First-principles data

[r²SCAN] BaInGa2 (Pnma): energy above the hull (EAH) = 32 meV atom⁻¹, cohesion energy = 3.06 eV/atom, DOS at EF = 0.36 per eV per atom, bare Sommerfeld coefficient = 3.40 mJ/(mol K²), volumetric mass density = 6.01 g/cm3